Crystal	Space group	Functional	Result
tetragonal intermetallic RhPt9Ga2	P4/mmm, No. 123	r2SCAN meta-GGA	Rh 4d partial density of states at the Fermi level per eV per Rh atom 2.03; Pt 5d partial density of states at the Fermi level per eV per Pt atom 0.98; Ga 4s partial density of states at the Fermi level per eV per Ga atom 0.093; Ga 4p partial density of states at the Fermi level per eV per Ga atom 0.11
monoclinic platinum arsenide (Pt2As)	C2/m, No. 12	r2SCAN meta-GGA	Pt 5d partial density of states at the Fermi level per eV per Pt atom 0.22; As 4s partial density of states at the Fermi level per eV per As atom 0.046; As 4p partial density of states at the Fermi level per eV per As atom 0.29
tetragonal intermetallic Mn3CoIr12	P4/mmm, No. 123	r2SCAN meta-GGA	Mn 3d partial density of states at the Fermi level per eV per Mn atom 0.55; Co 3d partial density of states at the Fermi level per eV per Co atom 0.73; Ir 5d partial density of states at the Fermi level per eV per Ir atom 0.87
NiAs-type zirconium monotelluride	-	r2SCAN meta-GGA	Zr 4d partial density of states at the Fermi level per eV per Zr atom 0.68; Te 5s partial density of states at the Fermi level per eV per Te atom 0.004; Te 5p partial density of states at the Fermi level per eV per Te atom 0.035